Q: What does PET-MAD-S 1.6 (machine-learned potential) give for galena (PbS) (Fm-3m)?
A: The cell volume is 214.3 Å³ and the number of atoms in the cell is 8.

Q: What does DFT-PBE give for trigonal InSbTe (No. 156)?
A: The cell volume (3 atoms) is 90.90 Å³.

Task: estimate the DFT-HSE06 result for tetragonal ZrNb2N (No. 129).
Answer: cell volume 121.8 Å³ and number of atoms in the cell 8

Q: What does HSEsol+SOC give for Mg2HgZn2O5 (R3m)?
A: The cell volume (hexagonal axes) is 373.7 Å³ and the number of atoms in the cell is 30.